Simulation summary

Compound	Symmetry	Functional	Result
MnRh2Zn6	C2/m	r²SCAN	Mn 3d partial density of states at the Fermi level per eV per Mn atom 0.27; Rh 4d partial density of states at the Fermi level per eV per Rh atom 0.40; Zn 3d partial density of states at the Fermi level per eV per Zn atom 0.007
Bi5 Cu2 O12	C2/m	r2SCAN+U	Bi 6s partial density of states at the Fermi level per eV per Bi atom 0.15; Bi 6p partial density of states at the Fermi level per eV per Bi atom 0.026; Cu 3d partial density of states at the Fermi level per eV per Cu atom 0.11; O 2p partial density of states at the Fermi level per eV per O atom 0.24
Ca5 P9	Fdd2	r²SCAN	Ca 3d partial density of states at the Fermi level per eV per Ca atom 0.19; P 3p partial density of states at the Fermi level per eV per P atom 0.34
Ta2VMn3	P63/mmc	r²SCAN	Ta 5d partial density of states at the Fermi level per eV per Ta atom 0.79; V 3d partial density of states at the Fermi level per eV per V atom 0.75; Mn 3d partial density of states at the Fermi level per eV per Mn atom 0.68
La6 Sb2 Se3 Te1	C2/m	r2SCAN+rVV10	La 5d partial density of states at the Fermi level per eV per La atom 0.63; La 4f partial density of states at the Fermi level per eV per La atom 0.14; Sb 5s partial density of states at the Fermi level per eV per Sb atom 0.002; Sb 5p partial density of states at the Fermi level per eV per Sb atom 0.10; Te 5s partial density of states at the Fermi level per eV per Te atom 0.002; Te 5p partial density of states at the Fermi level per eV per Te atom 0.058
Na4AuSn	Fmmm	r²SCAN	Au 5d partial density of states at the Fermi level per eV per Au atom 0.043; Sn 5s partial density of states at the Fermi level per eV per Sn atom 0.054; Sn 5p partial density of states at the Fermi level per eV per Sn atom 1.14
Cu1 Sb2 Y1	P4/nmm	r²SCAN	Y 4d partial density of states at the Fermi level per eV per Y atom 0.25; Cu 3d partial density of states at the Fermi level per eV per Cu atom 0.10; Sb 5s partial density of states at the Fermi level per eV per Sb atom 0.029; Sb 5p partial density of states at the Fermi level per eV per Sb atom 0.37
Ca3 Ga1 P1	Pnma	r2SCAN+rVV10	Ca 3d partial density of states at the Fermi level per eV per Ca atom 0.17; Ga 4s partial density of states at the Fermi level per eV per Ga atom 0.025; Ga 4p partial density of states at the Fermi level per eV per Ga atom 0.83; P 3p partial density of states at the Fermi level per eV per P atom 0.073
Co3 Ge5 Pr2	Ibam	r²SCAN	Pr 5d partial density of states at the Fermi level per eV per Pr atom 0.51; Co 3d partial density of states at the Fermi level per eV per Co atom 0.84; Ge 4s partial density of states at the Fermi level per eV per Ge atom 0.027; Ge 4p partial density of states at the Fermi level per eV per Ge atom 0.25
B2 Ce1 Ru2	Fddd	r²SCAN	Ce 5d partial density of states at the Fermi level per eV per Ce atom 0.39; Ce 4f partial density of states at the Fermi level per eV per Ce atom 2.55; Ru 4d partial density of states at the Fermi level per eV per Ru atom 0.40; B 2p partial density of states at the Fermi level per eV per B atom 0.14
B2 Cu2 N3 Y3	I4/mmm	r²SCAN	Y 4d partial density of states at the Fermi level per eV per Y atom 0.30; Cu 3d partial density of states at the Fermi level per eV per Cu atom 0.17; B 2p partial density of states at the Fermi level per eV per B atom 0.35; N 2p partial density of states at the Fermi level per eV per N atom 0.11
Ag3 Pt4	Cm	r²SCAN	Pt 5d partial density of states at the Fermi level per eV per Pt atom 1.12; Ag 4d partial density of states at the Fermi level per eV per Ag atom 0.094
Ga1 Si2 Y2	C2/m	r²SCAN	Y 4d partial density of states at the Fermi level per eV per Y atom 0.63; Ga 4s partial density of states at the Fermi level per eV per Ga atom 0.028; Ga 4p partial density of states at the Fermi level per eV per Ga atom 0.12; Si 3p partial density of states at the Fermi level per eV per Si atom 0.15
Al1 Hf1 Mo1 Nb1	F-43m	r²SCAN	Hf 5d partial density of states at the Fermi level per eV per Hf atom 0.052; Nb 4d partial density of states at the Fermi level per eV per Nb atom 0.24; Mo 4d partial density of states at the Fermi level per eV per Mo atom 0.056; Al 3p partial density of states at the Fermi level per eV per Al atom 0.021
ZrVCo2	Pnma	r²SCAN	Zr 4d partial density of states at the Fermi level per eV per Zr atom 0.60; V 3d partial density of states at the Fermi level per eV per V atom 0.68; Co 3d partial density of states at the Fermi level per eV per Co atom 0.57
Mo1 V6	C2/m	r²SCAN	V 3d partial density of states at the Fermi level per eV per V atom 1.18; Mo 4d partial density of states at the Fermi level per eV per Mo atom 0.42
Al2 Au7 Zn1	I4/mmm	r²SCAN	Au 5d partial density of states at the Fermi level per eV per Au atom 0.084; Zn 3d partial density of states at the Fermi level per eV per Zn atom 0.004; Al 3p partial density of states at the Fermi level per eV per Al atom 0.42
Ir1 Ni1 Y2	P21/m	r²SCAN	Y 4d partial density of states at the Fermi level per eV per Y atom 0.44; Ni 3d partial density of states at the Fermi level per eV per Ni atom 0.36; Ir 5d partial density of states at the Fermi level per eV per Ir atom 0.26
C3 Ge3 Mo2 Sc4	C2/c	r²SCAN	Sc 3d partial density of states at the Fermi level per eV per Sc atom 0.25; Mo 4d partial density of states at the Fermi level per eV per Mo atom 0.53; Ge 4s partial density of states at the Fermi level per eV per Ge atom 0.016; Ge 4p partial density of states at the Fermi level per eV per Ge atom 0.17; C 2p partial density of states at the Fermi level per eV per C atom 0.063
Au4 In1 Sb2 Sn1	I4/mmm	r²SCAN	Sb 5p partial density of states at the Fermi level per eV per Sb atom 0.59
Au2 S2 Y7	Imm2	r²SCAN	Y 4d partial density of states at the Fermi level per eV per Y atom 0.67; Au 5d partial density of states at the Fermi level per eV per Au atom 0.057; S 3p partial density of states at the Fermi level per eV per S atom 0.038
Fe1 Si1 Zr4	P4/mcc	r²SCAN	Zr 4d partial density of states at the Fermi level per eV per Zr atom 0.58; Fe 3d partial density of states at the Fermi level per eV per Fe atom 0.53; Si 3p partial density of states at the Fermi level per eV per Si atom 0.13
Ca3Ni2Al7	R-3m	r²SCAN	Ca 3d partial density of states at the Fermi level per eV per Ca atom 0.45; Ni 3d partial density of states at the Fermi level per eV per Ni atom 0.50; Al 3p partial density of states at the Fermi level per eV per Al atom 0.38
TaPd3Au	C2/m	r²SCAN	Ta 5d partial density of states at the Fermi level per eV per Ta atom 0.82; Pd 4d partial density of states at the Fermi level per eV per Pd atom 0.18; Au 5d partial density of states at the Fermi level per eV per Au atom 0.11